DFT results

We ran r2SCAN+rVV10 on BAsO₃ (P2₁/c) (at 300 K) and found that its cubic-to-harmonic force ratio in percent at classical thermal displacements is 13, its four-phonon scattering as a percentage of all scattering of heat-carrying phonons is 21 and its 100 × κ_C/(κ_P + κ_C) is 12. We ran r2SCAN+rVV10 on CdBeTe2 (Pna21) (at 300 K) and found that its cubic-to-harmonic force ratio in percent at classical thermal displacements is 21, its four-phonon scattering as a percentage of all scattering of heat-carrying phonons is 12 and its 100 × κ_C/(κ_P + κ_C) is 1. When magnesium zirconium palladium antimonide (MgZrPd₂Sb₂) (I-42d) (at 600 K) is calculated with DFT (r2SCAN), the cubic-to-harmonic force ratio in percent at classical thermal displacements is 23, the four-phonon scattering as a percentage of all scattering of heat-carrying phonons is 8 and the 100 × κ_C/(κ_P + κ_C) is 6. We ran DFT (r2SCAN) on Ca2CuCoN2 (Pmmm) (at 300 K) and found that its cubic-to-harmonic force ratio in percent at classical thermal displacements is 18, its four-phonon scattering as a percentage of all scattering of heat-carrying phonons is 11 and its 100 × κ_C/(κ_P + κ_C) is 2. When BaTiGe₂O₇ (C2) (at 600 K) is calculated with DFT (r2SCAN), the cubic-to-harmonic force ratio in percent at classical thermal displacements is 22, the four-phonon scattering as a percentage of all scattering of heat-carrying phonons is 15 and the 100 × κ_C/(κ_P + κ_C) is 33. We ran DFT (r2SCAN) on BaCoOS (Cmcm) (at 300 K) and found that its cubic-to-harmonic force ratio in percent at classical thermal displacements is 21, its four-phonon scattering as a percentage of all scattering of heat-carrying phonons is 8 and its 100 × κ_C/(κ_P + κ_C) is 4. We ran r2SCAN+U on Bi2MgMnO6 (R3) (at 300 K) and found that its cubic-to-harmonic force ratio in percent at classical thermal displacements is 14, its four-phonon scattering as a percentage of all scattering of heat-carrying phonons is 12 and its 100 × κ_C/(κ_P + κ_C) is 12. When BaGe₇P₁₂ (R-3) (at 600 K) is calculated with DFT (r2SCAN), the cubic-to-harmonic force ratio in percent at classical thermal displacements is 22, the four-phonon scattering as a percentage of all scattering of heat-carrying phonons is 15 and the 100 × κ_C/(κ_P + κ_C) is 10. We ran DFT (r2SCAN) on SrLaZnRuO₆ (Pc) (at 300 K) and found that its cubic-to-harmonic force ratio in percent at classical thermal displacements is 16, its four-phonon scattering as a percentage of all scattering of heat-carrying phonons is 8 and its 100 × κ_C/(κ_P + κ_C) is 16. We ran r2SCAN+rVV10 on BSeF (R3m) (at 300 K) and found that its cubic-to-harmonic force ratio in percent at classical thermal displacements is 15. We ran DFT (r2SCAN) on gold scandium sulfide (AuScS₂) (R-3m) (at 600 K) and found that its cubic-to-harmonic force ratio in percent at classical thermal displacements is 29, its four-phonon scattering as a percentage of all scattering of heat-carrying phonons is 19 and its 100 × κ_C/(κ_P + κ_C) is 4. We ran DFT (r2SCAN) on Sr₃Si₂B₆O₁₆ (P-1) (at 300 K) and found that its cubic-to-harmonic force ratio in percent at classical thermal displacements is 12, its four-phonon scattering as a percentage of all scattering of heat-carrying phonons is 6 and its 100 × κ_C/(κ_P + κ_C) is 8. We ran DFT (r2SCAN) on dicalcium plumbide (Pnma) (at 300 K) and found that its cubic-to-harmonic force ratio in percent at classical thermal displacements is 19, its four-phonon scattering as a percentage of all scattering of heat-carrying phonons is 7 and its 100 × κ_C/(κ_P + κ_C) is 8. We ran r2SCAN+rVV10 on cesium nickel selenide (Cs₂Ni₃Se₄) (Fmmm) (at 300 K) and found that its cubic-to-harmonic force ratio in percent at classical thermal displacements is 21, its four-phonon scattering as a percentage of all scattering of heat-carrying phonons is 11 and its 100 × κ_C/(κ_P + κ_C) is 3. We ran DFT (r2SCAN) on Ag3F8 (P21/c) (at 300 K) and found that its cubic-to-harmonic force ratio in percent at classical thermal displacements is 19, its four-phonon scattering as a percentage of all scattering of heat-carrying phonons is 17 and its 100 × κ_C/(κ_P + κ_C) is 24. We ran r2SCAN+U on CuNiP₂O₇ (C2) (at 300 K) and found that its cubic-to-harmonic force ratio in percent at classical thermal displacements is 13 and its 100 × κ_C/(κ_P + κ_C) is 30. We ran r2SCAN+U on strontium cobalt oxide (SrCo₆O₁₁) (P6₃/mmc) (at 600 K) and found that its cubic-to-harmonic force ratio in percent at classical thermal displacements is 17, its four-phonon scattering as a percentage of all scattering of heat-carrying phonons is 10 and its 100 × κ_C/(κ_P + κ_C) is 12. When AgIrTeO6 (P-31c) (at 300 K) is calculated with DFT (r2SCAN), the cubic-to-harmonic force ratio in percent at classical thermal displacements is 15, the four-phonon scattering as a percentage of all scattering of heat-carrying phonons is 11 and the 100 × κ_C/(κ_P + κ_C) is 4. When distrontium copper trioxide (Immm) (at 300 K) is calculated with DFT (r2SCAN), the cubic-to-harmonic force ratio in percent at classical thermal displacements is 17, the four-phonon scattering as a percentage of all scattering of heat-carrying phonons is 5 and the 100 × κ_C/(κ_P + κ_C) is 3. When strontium iridium phosphide (SrIr₂P₂) (P3₂21) (at 300 K) is calculated with DFT (r2SCAN), the cubic-to-harmonic force ratio in percent at classical thermal displacements is 16, the four-phonon scattering as a percentage of all scattering of heat-carrying phonons is 3 and the 100 × κ_C/(κ_P + κ_C) is 2. When cristobalite-type phosphoryl nitride (I2₁2₁2₁) (at 300 K) is calculated with DFT (r2SCAN), the cubic-to-harmonic force ratio in percent at classical thermal displacements is 12, the four-phonon scattering as a percentage of all scattering of heat-carrying phonons is 7 and the 100 × κ_C/(κ_P + κ_C) is 0.00. We ran r2SCAN+rVV10 on calcium zinc antimonide (Ca₂ZnSb₂) (Ibam) (at 300 K) and found that its cubic-to-harmonic force ratio in percent at classical thermal displacements is 21, its four-phonon scattering as a percentage of all scattering of heat-carrying phonons is 7 and its 100 × κ_C/(κ_P + κ_C) is 6. When HoAlO3 (Pnma) (at 300 K) is calculated with DFT (r2SCAN), the cubic-to-harmonic force ratio in percent at classical thermal displacements is 12, the four-phonon scattering as a percentage of all scattering of heat-carrying phonons is 5 and the 100 × κ_C/(κ_P + κ_C) is 5. When calcium lutetium oxide (CaLu₂O₄) (Cmcm) (at 300 K) is calculated with DFT (r2SCAN), the cubic-to-harmonic force ratio in percent at classical thermal displacements is 15, the four-phonon scattering as a percentage of all scattering of heat-carrying phonons is 11 and the 100 × κ_C/(κ_P + κ_C) is 5.